SrCa2Ti2O7 (I4/mmm) was studied in r²SCAN shifted to the HSE06 gap, where its RI (long-wavelength limit) equals 2.12, its high-frequency dielectric constant ε∞ equals 4.49, its real refractive index (589 nm) equals 2.19, its optical anisotropy Δn in the long-wavelength limit equals 0.040, its optical anisotropy Δn (589 nm) equals 0.045 and its Abbe's number equals 22.
Within r²SCAN, Ti3O (No. 163) is found to have a plasma frequency ωp of 1.51 eV, a square root of the mean-square Fermi velocity of 1.43 ×10⁵ m/s, a figure of merit ρ0λ of 36.1 ×10⁻¹⁶ Ω m², a min. plasma freq. of 1.18 eV, a largest principal plasma frequency of 2.01 eV and a ρλ product along the best axis of 22.8 ×10⁻¹⁶ Ω m².
Within GGA-PBEsol, NdIrInAl3Ga (No. 69) (remark: not the ground state) is found to have a near-Fermi-level density of states (DOS, window half-width ≈ 0.4 eV) of 0.989 states/eV per atom, a spin polarization near the Fermi level of 70.26 %, a maximum atom-resolved spin moment of 2.994 Bohr magnetons and a ΔH_mix relative to NdIrInGa4 (P4/mmm) and NdIrInAl4 (P4/mmm) of -0.536 meV per atom.
tungsten ditelluride (001) on top of cubic tantalum nitride (100), fit 2 was studied in r²SCAN+rVV10, where its work of separation W_sep equals 1.18 J m-2, its shortest film–substrate distance equals 2.77 Å and its contact potential difference (CPD) equals 1.61 eV.
SrMn3(P2O7)2 (No. 14) was studied in r²SCAN+U shifted to the HSE06 gap, where its direct absorption edge (α = 1 μm⁻¹) equals 6.05 eV, its theoretical energy difference ΔE (absorption onset minus band gap) equals 0.83 eV, its direct absorption edge (α = 10 μm⁻¹) equals 7.88 eV, its α at 589 nm (direct transitions only) equals 0.00 per μm and its limiting efficiency of a 0.5-micrometre-thick solar cell based on the direct absorption spectrum equals 0.0 %.
Within r²SCAN, Ta3V3Sb2 (No. 155) is found to have an ε1 at 633 nm of 1.4 and an absorptive part ε2 of the complex permittivity for 633 nm light of 31.
Mg4Co2Zn3Cd3 (No. 166) (superlattice period 2 + 2) was studied in GGA-PBEsol (remark: doubtful), where its maximum atom-resolved spin moment equals 0.754 Bohr magnetons.
Within r²SCAN, VW4Cr (No. 123) is found to have an E_form of 0.01 eV per atom.